Q: What does r2SCAN meta-GGA give for trigonal CuNiSiSr (P-3m1)?
A: The bulk resistivity times mean free path along the axis where the product is largest is 106 ×10⁻¹⁶ Ω m².

Task: estimate the r2SCAN+rVV10 result for monoclinic AuBr3Rb (C2/m).
Answer: constant-volume specific heat (Cv, 298 K) 0.234 J/(g K)

Q: What does r2SCAN+rVV10 give for tetragonal Cs2Lu2SSb2 (I4/mmm)?
A: The DOS at EF with SOC is 0.21 per eV per atom.

Q: What does r2SCAN meta-GGA give for tetragonal Bi2LaO4Se (P4/mmm)?
A: The ε2^inter(3 eV) is 1.3 and the ε2^inter(5 eV) is 9.1.

Q: What does r2SCAN meta-GGA give for orthorhombic AlInLa (Pnma)?
A: The In 5p electron count per atom (filled states) is 2.1, the occupied In 5p band centre relative to EF is -2.46 eV, the Al 3p electron count per atom (filled states) is 2.0 and the occupied Al 3p band centre relative to EF is -2.41 eV.

Task: estimate the HSE06 hybrid DFT result for BeHgGe2N4 (C222) (remark: doubtful).
Answer: theoretical minimum direct band gap 1.411 eV

Q: What does r2SCAN+U give for triclinic La2MnO6Sr (P-1)?
A: The theoretical smallest direct gap is 2.43 eV.

Task: estimate the HSE06 + spin-orbit coupling result for hole-type charge carriers in trigonal Ba2S3Sr (P-3m1).
Answer: largest ratio of power factor to scattering time at 300 K with a thermopower of at least 100 μV/K in magnitude 14 ×10¹⁰ W/(m K² s)